Calculated properties

We ran r²SCAN on AgPtPd4 (space group Fddd, No. 70) and found that its G-modulus is 58.0 GPa, its modulus of elasticity in tension is 157 GPa, its Poisson's ratio is 0.35, its density is 13.2 g cm⁻³, its bulk modulus is 181 GPa and its universal elastic anisotropy index is 1.2. We ran r²SCAN on ε1-Cu3Ge and found that its G-modulus is 52 GPa and its modulus of elasticity in tension is 139 GPa. When Ga6V10C (space group P-31m, No. 162) is calculated with r²SCAN, the G-modulus is 103 GPa, the modulus of elasticity in tension is 256 GPa, the Poisson's ratio is 0.24, the density is 6.91 g cm⁻³, the bulk modulus is 161 GPa and the universal elastic anisotropy index is 0.23. We ran r2SCAN+rVV10 on Mg3Li2Si2 (space group R-3m, No. 166) and found that its G-modulus is 38 GPa and its modulus of elasticity in tension is 92 GPa. We ran r²SCAN on KAsO3 (space group P2_12_12_1, No. 19) and found that its G-modulus is 12.5 GPa, its modulus of elasticity in tension is 31.9 GPa, its Poisson's ratio is 0.27, its density is 3.06 g cm⁻³, its bulk modulus is 22.2 GPa and its universal elastic anisotropy index is 1.1. When V16Zn15SrO48 (space group P1, No. 1) is calculated with r2SCAN+U, the G-modulus is 40 GPa and the modulus of elasticity in tension is 108 GPa. We ran r²SCAN on Ti4GeSb2 (space group I4/mcm) and found that its G-modulus is 56.2 GPa, its modulus of elasticity in tension is 140 GPa, its Poisson's ratio is 0.24, its density is 6.33 g cm⁻³, its bulk modulus is 90.4 GPa and its universal elastic anisotropy index is 0.13. When WB (space group P63/mmc) is calculated with r²SCAN, the G-modulus is 124 GPa and the modulus of elasticity in tension is 329 GPa. When WB (β, orthorhombic Bf CrB-type, Cmcm) is measured, the Young's modulus is 608 GPa.